Task: estimate the DFT-r2SCAN result for Ti3NbB4 (space group #38).
Answer: total magnetic moment 0.00 μB per formula unit